Calculated properties

Q: What does r2SCAN give for the (01-1) surface of KGdMo2O8 (P-1) (ending in O over 2 O)?
A: The mean in-plane tensile surface stress is 0.4 N/m.

Task: estimate the r2SCAN result for an AuCu3-type MgPd₃(110) slab (a half layer of Pd termination above MgPd).
Answer: mean in-plane tensile surface stress 1.6 N/m